DFT results

According to r2SCAN, W3CrB4 (Imm2) has a net spin moment of 0.00 Bohr magnetons per atom. At the r²SCAN+D4 level, GaSi4Te (R3m) shows a net spin moment of 0.00 Bohr magnetons per atom. At the PBEsol level, CrAu2 (Fmmm) shows a net spin moment of 0.00 Bohr magnetons per atom. According to r2SCAN, Ni2Pd3Au (P4/mmm) has a net spin moment of 0.45 Bohr magnetons per atom. At the r2SCAN level, Mn2IrCo2PdAl2 (Imma) shows a net spin moment of 1.17 Bohr magnetons per atom. At the r2SCAN level, ordered CoAs0.5P0.5 (Pmc2_1) shows a net spin moment of 0.15 Bohr magnetons per atom. At the r2SCAN level, Li4MnPu3Se8 (R-3m) shows a net spin moment of 1.19 Bohr magnetons per atom. At the r2SCAN level, Ca2VO4 (I4/mmm) shows a net spin moment of 0.14 Bohr magnetons per atom.